Computed values

BaZnTe2O7 in Ama2 (at 5 GPa) was studied in r2SCAN, where its longest distance from Ba to its first shell of neighbours equals 2.945 Å and its change in volume equals -5.463 %.